[r2SCAN+U+rVV10] Cs₃Ag₂MnBr₉ (space group P3̄m1, #164): net magnetic moment = 0.00 μB/atom
[r2SCAN + SOC] Mg3Se2S (space group Immm), holes: Seebeck coefficient at 300 K (doping 1e+18 per cm³) = 550 μV/K, Seebeck coefficient at 300 K (doping 1e+19 per cm³) = 356 μV/K, Seebeck coefficient at 300 K (doping 1e+20 per cm³) = 185 μV/K, Seebeck coefficient at 300 K (doping 1e+21 per cm³) = 61 μV/K
[HSE06+BSE] KYO2 (space group P63/mmc), at 10 GPa: binding energy of the lowest direct exciton = 0.649 eV, refractive index at 589 nm with excitons = 1.995
[r2SCAN+rVV10 and r2SCAN] CaSb₂S₄ (space group C2, #5): strongest Raman line = 339 cm-1, strongest Raman line percent of area = 21, strongest Raman line efficiency = 3100 ×10⁻⁹ per cm per sr, total Raman efficiency = 15000 ×10⁻⁹ per cm per sr, mean electronic permittivity = 7.21
[r2SCAN+rVV10] Bi₄As₂Se₃ (space group P3̄m1, #164): energy above hull = 30 meV/atom, cohesive energy = 2.95 eV/atom, density = 8.06 g/cm³, formation energy with spin-orbit coupling = -0.140 eV/atom
[r²SCAN] NaMg2RhH8 (space group P-3m1): energy above hull = 36 meV/atom, cohesive energy = 2.68 eV/atom, density = 2.44 g/cm³
[r²SCAN] CrV₂S₄ (space group C2/m, #12), neutral vacant S site, 4i, frac. coords. 0.37 0 0.03, μ_S at the S-rich limit: formation energy = 3.36 eV
[r²SCAN] BaGe(BO₃)₂ (space group R3̄, #148), T/K = 600: cubic forces at classical thermal displacements percent of harmonic = 19, four phonon percent of heat carrying phonons scattering = 18, tunnelling percent of conductivity = 13
[r²SCAN] In2Ga6Sn (space group P-3m1): field gradient Vzz (In) = 0.56 ×10²¹ V/m², field gradient's asymmetry (In) = 0.00, quadrupole coupling size (In) = 10.5 MHz, highest NQR line (In) = 1.76 MHz, field gradient Vzz (Ga) = -1.36 ×10²¹ V/m², field gradient's asymmetry (Ga) = 0.24
[HSE06] HgCd3Se4 (space group P-43m), Se vacancy (remark: further charges may be stable): transition level above valence band (+2/0) = 1.00 eV, transition level below conduction band (+2/0) = 0.06 eV
[r²SCAN] YSc₂MgZn₄ (space group R3̄m, #166): formation energy = -0.32 eV/atom
[PBEsol] La₄Au₃Li (space group Pmm2, #25), same cell size and shape as La₄Au₃Zn: bulk modulus = 57 GPa
[r2SCAN+rVV10] CHKN₄O (space group P2₁/c, #14): elastic constant (C44) = 14.0 GPa, elastic constant (C55) = 21.3 GPa, elastic constant (C66) = 13.2 GPa, elastic constant (C15) = 13.0 GPa, elastic constant (C25) = 6.7 GPa, elastic constant (C35) = 23.0 GPa
[r2SCAN+U] MgNiF₅ (space group C2/c, #15): distance to the next valence band of its spin = 0.33 eV
[PBEsol] Hf₄MoIr₃ (space group I4/mmm, #139): bulk modulus = 217 GPa
[r²SCAN] Ca₂YZn₂ (space group P4/mbm, #127): unscreened plasma energy of free electrons = 3.06 eV, least unscreened plasma energy over polarisations = 2.41 eV, lowest plasmon = 11.03 eV, plasmonic quality −ε1/ε2 at 633 nm = 0.76, sunlight absorbed by an opaque piece = 36 %, daylight through a 10 nm film = 35 %